Simulation summary

monoclinic ClCr2F5 (C2, monoclinic); r2SCAN+U; density: 3.62 g/cm³; energy above competing phases: 75 meV/atom